Calculated properties

CsCuHfTeSe$_{2}$ [P2$_{1}$/m] was studied in r2SCAN+rVV10, where its E above hull equals 7 meV atom⁻¹, its crystal binding energy relative to isolated atoms equals 4.43 eV/atom, its ρ equals 6.49 g/cm3 and its E$_{form}$ (SOC) equals -1.177 eV/atom.